Computed values

BiFrNa2 (No. 59)
functional: r2SCAN+rVV10
energy of formation: -0.48 eV/atom